First-principles data

Al2PdHf2 (P4/mbm) by r2SCAN -> volume-normalized absorption cross section of a small nanosphere in water (400–700 nm) 13 μm²/μm³, volume-normalized absorption cross section of a small nanosphere in water (700–1350 nm) 4.5 μm²/μm³
Pb3Yb5 (P63/mcm) by r2SCAN -> volume-normalized absorption cross section of a small nanosphere in water (400–700 nm) 17 μm²/μm³, volume-normalized absorption cross section of a small nanosphere in water (700–1350 nm) 5.2 μm²/μm³
GaIr4Ca2Si3 (P-4m2) by r2SCAN -> volume-normalized absorption cross section of a small nanosphere in water (400–700 nm) 18 μm²/μm³, volume-normalized absorption cross section of a small nanosphere in water (700–1350 nm) 5.5 μm²/μm³
AlAu3Sr2 (Fmmm) by r2SCAN -> volume-normalized absorption cross section of a small nanosphere in water (400–700 nm) 32 μm²/μm³, volume-normalized absorption cross section of a small nanosphere in water (700–1350 nm) 9.5 μm²/μm³
Hf2V3W (R-3m) by r2SCAN -> volume-normalized absorption cross section of a small nanosphere in water (400–700 nm) 10 μm²/μm³, volume-normalized absorption cross section of a small nanosphere in water (700–1350 nm) 4.2 μm²/μm³
Pd12Cu3In (P4/mmm) by r2SCAN -> volume-normalized absorption cross section of a small nanosphere in water (400–700 nm) 18 μm²/μm³, volume-normalized absorption cross section of a small nanosphere in water (700–1350 nm) 3.9 μm²/μm³
Ni2NbTaB2 (Amm2) by r2SCAN -> volume-normalized absorption cross section of a small nanosphere in water (400–700 nm) 11 μm²/μm³, volume-normalized absorption cross section of a small nanosphere in water (700–1350 nm) 3.7 μm²/μm³
Sn3Pd12Ti (P4/mmm) by r2SCAN -> volume-normalized absorption cross section of a small nanosphere in water (400–700 nm) 12 μm²/μm³, volume-normalized absorption cross section of a small nanosphere in water (700–1350 nm) 2.7 μm²/μm³
InNbRh2 (I4/mmm) by r2SCAN -> volume-normalized absorption cross section of a small nanosphere in water (400–700 nm) 8.2 μm²/μm³, volume-normalized absorption cross section of a small nanosphere in water (700–1350 nm) 4.0 μm²/μm³
Au10Ag2Ca (Fmmm) by r2SCAN -> volume-normalized absorption cross section of a small nanosphere in water (400–700 nm) 30 μm²/μm³, volume-normalized absorption cross section of a small nanosphere in water (700–1350 nm) 2.9 μm²/μm³
Sn2In2Au7Ag (I4/mmm) by r2SCAN -> volume-normalized absorption cross section of a small nanosphere in water (400–700 nm) 16 μm²/μm³, volume-normalized absorption cross section of a small nanosphere in water (700–1350 nm) 2.0 μm²/μm³
AuAsTe2 (P4/mmm) by r2SCAN+rVV10 -> volume-normalized absorption cross section of a small nanosphere in water (400–700 nm) 9.9 μm²/μm³, volume-normalized absorption cross section of a small nanosphere in water (700–1350 nm) 1.0 μm²/μm³